Calculated properties

DFT (r2SCAN) run on TaRu3 (Pm-3m, #221) finished: SC transition temperature (mu star = 0.10) = 8.0 K, SC transition temperature (mu star = 0.16) = 4.6 K
DFT (r2SCAN) run on YRh3C (Pm-3m, #221) finished: SC transition temperature (mu star = 0.10) = 0.00 K, SC transition temperature (mu star = 0.16) = 0.00 K
DFT (r2SCAN) run on HfRh3Zn2 (P-3m1) finished: SC transition temperature (mu star = 0.10) = 0.00 K, SC transition temperature (mu star = 0.16) = 0.00 K
DFT (r2SCAN) run on fcc Ir (Fm-3m) finished: SC transition temperature (mu star = 0.10) = 1.2 K, SC transition temperature (mu star = 0.16) = 0.22 K